Computed values

RbInS2 [I-4m2] by DFT-r2SCAN -> volume of the unit cell 220.9 Å³, number of atoms in the cell 8, volume per atom 27.61 Å³
Ag4AuCuSn2 [Amm2] by PET-OMat-S (machine-learned potential) -> unit cell volume 300.5 Å³, number of atoms in the cell 16
Sc4NS3 [Cmmm] by TM -> cell volume V 256.6 Å³, number of atoms in the cell 16
Rb3Ag3Sb2 [R-3m] by PET-OMat-S+D3(BJ) (machine-learned potential) -> cell volume (hexagonal axes, 24 atoms) 782.9 Å³, volume per atom 32.62 Å³
In2Al2GaAs4Sb [Cm] by DFT-PBE -> cell volume V 547.2 Å³, number of formula units Z 2, volume per atom 27.36 Å³
Zr2Mn3Ni [R-3m] by DFT-r2SCAN -> unit cell volume (hexagonal axes, 18 atoms) 287.6 Å³
LaCu3S3 [P-31m] by DFT-r2SCAN -> unit-cell volume 263.2 Å³, number of formula units Z 2
Nb12N13 [P6_3/m] by DFT-r2SCAN -> unit-cell volume 546.0 Å³, number of atoms in the cell 50, volume per atom 10.92 Å³
CsDyCdSe3 [Cmcm] by optB88-vdW -> unit cell volume 753.6 Å³, number of formula units Z 4
MgCd2Te3 [Imm2] by DFT-HSE06 -> cell volume 417.7 Å³, number of formula units Z 2
TlSiH2Br [P2_1/m] by r2SCAN+rVV10 -> cell volume V 229.1 Å³, number of atoms in the cell 10
Sr3RhO5 [Pnma] by DFT-r2SCAN -> unit cell volume 546.5 Å³, number of atoms in the cell 36, volume per atom 15.18 Å³
Y3Ni8 [Im-3m] by DFT-r2SCAN -> unit cell volume (44 atoms) 661.3 Å³
copper(II) hexafluorosilicate [P-1] by SevenNet-l3i5 (machine-learned potential) -> volume of the unit cell 91.28 Å³, number of atoms in the cell 8
cubic silver niobate by MACE-MPA-0 (machine-learned potential) -> cell volume (Z = 1) 65.53 Å³
InGaS2Se [Cm] by SevenNet-0+D3(BJ) (machine-learned potential) -> unit-cell volume 238.9 Å³, number of atoms in the cell 10
Rb2ZrCl2Br4 [C2/m] by DFT-r2SCAN -> unit cell volume 590.1 Å³, number of atoms in the cell 18, volume per atom 32.78 Å³
Cs2CuMnCl6 [I4/mmm] by DFT-PBEsol -> conventional cell volume (Z = 2) 506.1 Å³
ScIrTe [F-43m] by DFT-HSE06 -> unit-cell volume 247.4 Å³, number of atoms in the cell 12, volume per atom 20.62 Å³
Hg3TaS2 [R3m] by optB86b-vdW -> volume of the unit cell (hexagonal axes, Z = 3) 419.0 Å³, volume per atom 23.28 Å³
C14H19NO4 [P2_1] by r2SCAN+rVV10 -> conventional cell volume 660.4 Å³, number of atoms in the cell 76, volume per atom 8.690 Å³
zirconium diselenide [P-3m1] by HSE06+D3 -> volume of the conventional unit cell 71.25 Å³, number of atoms in the cell 3, volume per atom 23.75 Å³
TmHoMnB2 [Pnma] by DFT-PBE -> volume of the unit cell 337.6 Å³, number of atoms in the cell 20
CaZnSn [P6_3/mmc] by DFT-r2SCAN -> unit-cell volume 150.5 Å³, number of atoms in the cell 6